DFT results

YCuSe2 [P-42_1m]
functional: r2SCAN shifted to the HSE06 gap
refractive index at 589 nm (across c): 3.11
refractive index at 589 nm (along c): 2.98

Ir3Ni [R-3m]
functional: MACE-MPA-0 (machine-learned potential)
shear modulus (Hill average): 169.7 GPa
Young's modulus (Hill average): 436.9 GPa
elastic constant C11: 638.2 GPa
elastic constant C12: 251.9 GPa
elastic constant C13: 197.4 GPa
elastic constant C33: 536.2 GPa